Simulation summary

Within r2SCAN+rVV10, LiBa2UTe5 (Cmc21) is found to have a splitting between the top valence band and the next same-spin band of 0.14 eV.
Within r2SCAN+U, Ba2ScMoO6 (I4/mmm) is found to have a splitting between the top valence band and the next same-spin band of 0.18 eV.
Within r2SCAN, Cm2(CN2)3 (C2/m) is found to have a splitting between the top valence band and the next same-spin band of 0.10 eV.
Within r2SCAN+U+rVV10, Na2CrSnBr6 (P1) is found to have a splitting between the top valence band and the next same-spin band of 0.84 eV.
Within r2SCAN, Ca6RuN5 (Cmcm) is found to have a splitting between the top valence band and the next same-spin band of 0.24 eV.
Sc2TiSe4 (C2/m) was studied in r2SCAN, where its splitting between the top valence band and the next same-spin band equals 0.18 eV.
Within r2SCAN, Mg6MnSe8 (Fm-3m) is found to have a splitting between the top valence band and the next same-spin band of 0.00 eV.
Within r2SCAN, Ba5Ru2O9Br2 (P63/mmc) is found to have a splitting between the top valence band and the next same-spin band of 0.00 eV.
Within r2SCAN+U, Mn2O(BO3) (P21/c) is found to have a splitting between the top valence band and the next same-spin band of 0.00 eV.
Within r2SCAN+rVV10, Rb2Nd2NpS6 (C2/m) is found to have a splitting between the top valence band and the next same-spin band of 0.00 eV.
CsKCoBr4 (P21/m) was studied in r2SCAN+U+rVV10, where its splitting between the top valence band and the next same-spin band equals 0.00 eV.
Within r2SCAN, FeGeOSe (P212121) is found to have a splitting between the top valence band and the next same-spin band of 0.12 eV.
Within r2SCAN+rVV10, C2H20CuLi2N6O22P6 (P-1) is found to have a splitting between the top valence band and the next same-spin band of 0.86 eV and an energy spacing ΔE between the α- and β-spin valence-band tops of 0.60 eV.
Within r2SCAN+U, CrSbO5 (C2/c) is found to have a splitting between the top valence band and the next same-spin band of 0.00 eV.
Within r2SCAN+rVV10, In2VTe4 (P-3m1) is found to have a splitting between the top valence band and the next same-spin band of 0.00 eV.
Ca3Fe2O5Cl2 (I4/mmm) was studied in r2SCAN+U+rVV10, where its splitting between the top valence band and the next same-spin band equals 0.00 eV.